First-principles data

formula	space group	system	theory	remark	result
Pt3Pd2Sr	#191	-	r2SCAN	-	average partial charge on strontium by Bader partitioning 1.47 e; average partial charge on palladium by Bader partitioning -0.13 e; average partial charge on platinum by Bader partitioning -0.40 e
ordered In0.5Ga0.5	#227	-	r2SCAN	-	cell length a 7.126 Å; density ρ 6.775 g/cc; average nearest-neighbor distance 3.086 Å
GaCuFrF6	#74	-	r2SCAN	-	gallium electric field gradient (Vzz) 5.56 ×10²¹ V/m²; asymmetry parameter of the electric field gradient at Ga 0.04; magnitude of CQ(Ga) 23.0 MHz; position of the highest-frequency peak in the gallium NQR spectrum 11.5 MHz
C20H44Li2N4	#2	(10-1) slab, H (out of C2H3) termination above H, H, CH, H, H, C2H2 (out of C2H3) and H, from the bulk band edges	HSE06	-	surface EA -0.16 eV
RuAl(111)/Er(0001) interface	-	-	r2SCAN+rVV10	-	work of separation 4.87 J m⁻²; shortest nearest-neighbour distance across the interface 2.46 Å; work function difference (RuAl minus Er) 0.988 eV
filled skutterudite Os4PrSb12	-	-	r2SCAN	-	elastic constant C11 224 GPa; elastic constant C12 53.1 GPa; elastic constant C44 48.5 GPa
Sr2Zn3Sn	Fmmm	-	r2SCAN	-	per-atom electron population of the occupied Zn(3d) states 10; band center ε_3d − EF of occupied Zn states -7.32 eV; per-atom electron population of the occupied Sn(5s) states 1.7; band center ε_5s − EF of occupied Sn states -7.23 eV; per-atom electron population of the occupied Sn(5p) states 4.2; band center ε_5p − EF of occupied Sn states -1.87 eV
GaAl3N3As	Cm	-	PET-MAD-S 1.6 (machine-learned potential)	-	lowest zone-center optical phonon frequency (negative if imaginary) 126.8 1/cm
Sn4Tl2K3	#71	-	HSE06	-	theoretical smallest direct band-gap energy Eg,dir 0.94 eV; theoretical Eg (with SOC) 0.70 eV
C12H9AuCl3N3	#2	-	r2SCAN+rVV10	-	conduction-band density-of-states effective mass 4.3 m_0; NC (300 K) 2.3e+20 per cm³; ΔE to next CB 0.03 eV; mh* 10 m_0; m*_DOS,h 8.1 m_0; effective DOS Nv (T = 300 K) 5.8e+20 per cm³
CuCaBaGeSi2	#69	-	r2SCAN	-	bare conduction-electron plasma energy Ep 1.59 eV; smallest principal value of unscreened ħω_p 0.97 eV; ħω of the lowest plasmon 12.11 eV; total solar absorptance of an opaque surface 57 %; daylight transmittance of a 10 nm film 27 %; energy width ΔE of the hyperbolic window 0.02 eV
AgSb	#2	-	r2SCAN	-	average volume of silver atoms by Bader partitioning 21.0 Å^3; average volume of antimony atoms by Bader partitioning 27.2 Å^3
ZnNi2Hf3	#123	-	r2SCAN	-	per-atom electron population of the occupied Hf(5d) states 3.3; band center ε_5d − EF of occupied Hf states -2.50 eV; per-atom electron population of the occupied Ni(3d) states 8.8; band center ε_3d − EF of occupied Ni states -2.40 eV; per-atom electron population of the occupied Zn(3d) states 9.9; band center ε_3d − EF of occupied Zn states -7.46 eV
FeCaAs2O7	#14	-	r2SCAN+U	-	site magnetic moment (max.) 3.38 Bohr magnetons; saturation magnetization 0.00 T; energy change from FM to the most stable non-FM ordering -3 meV per magnetic atom
BeAgCsCl4	#11	-	HSE06	-	theoretical band-gap energy 5.05 eV
PbFCl-type praseodymium oxychloride	-	-	r2SCAN	4f levels left out	E_hull 0.0 meV/atom; density ρ 5.57 g/cc
MgLuCsSe3	#63	-	r2SCAN+rVV10	-	effective mass of electrons along the crystallographic a axis 0.24 m_0; electron effective mass along the c axis 1.1 m_0; effective mass of electrons along the crystallographic b axis 1.2 m_0
HgGeSe	P3m1	-	LDA (VWN)	-	theoretical band-gap energy 0.00 eV
Ho3NdLi4Se8	#166	-	r2SCAN shifted to the HSE06 gap	-	RI at 589 nm (polarization ⊥ c) 2.71; nc(589 nm) 2.56
In3AlAs4	R3m	+2.4% uniaxial strain along [11-20]	r2SCAN	-	lowest zone-center optical phonon frequency (negative if imaginary) 37.86 1/cm
Rh2SnP	Pmmn	-	r2SCAN	-	avg. Im ε_inter for λ from 800 to 2500 nm 23
ThV2O6	C2/m	-	r2SCAN+U shifted to the HSE06 gap	-	refractive index n for 589 nm light polarised at 27° to the c axis 2.17; n (E ∥ b, λ = 589 nm) 2.26; refractive index at 589 nm for light polarized at 29° to a 2.57
F-43m AlP(100) on Pnma NdScO3(101), fit 3	-	-	r2SCAN+rVV10	-	work of separation 2.20 J m⁻²; shortest nearest-neighbour distance across the interface 1.81 Å; interfacial dipole shift 3.13 eV
CaTa2O11P2	#15	at a temperature of 300 K	r2SCAN	-	phonon thermal conductivity 3.0 W/m-K; phonon thermal conductivity of the isotopically pure crystal 3.0 W/m-K; lattice thermal conductivity at a grain size of 100 nm 2.3 W/m-K; thermal diffusivity due to phonons 1.4 mm²/s; isochoric volumetric heat capacity 2.15 MJ/(m³ K); heat-capacity-weighted phonon–phonon linewidth in per cent of frequency 2.3